compound  symmetry  functional  result
Sn3Y5  No. 193  revPBE+D3  unit-cell volume (Z = 2) 438.9 Å³
TaPbSe2  No. 187  r²SCAN  unit cell volume (4 atoms) 93.72 Å³
ordered W0.4Mo0.6C  No. 187  LDA  cell volume (10 atoms) 101.0 Å³
Zr5Sn3  P63/mcm  vdW-DF2  volume of the unit cell (16 atoms) 389.3 Å³
Ga2Y  No. 191  PET-OMAD-S (machine-learned potential)  unit cell volume 60.49 Å³; number of formula units Z 1; volume per atom 20.16 Å³
Au3VTi4  No. 123  r²SCAN  volume of the unit cell 132.5 Å³; number of formula units Z 1
KMnCuAs2  I-4m2  r²SCAN  conventional cell volume (10 atoms) 220.4 Å³
Ti3TaSi4  No. 47  PET-OMAD-S (machine-learned potential)  cell volume 116.5 Å³; number of formula units Z 1
Na2Zn3Se4O12  No. 15  optB86b-vdW  volume of the conventional unit cell 1193 Å³; number of atoms in the cell 84
Sn2AuAg2  No. 2  r²SCAN  volume of the unit cell (5 atoms) 110.5 Å³
WMo3O12  No. 8  r2SCAN+SOC  conventional cell volume 450.8 Å³; number of formula units Z 2
CrTlF4  No. 15  r2SCAN+U  unit-cell volume (24 atoms) 350.2 Å³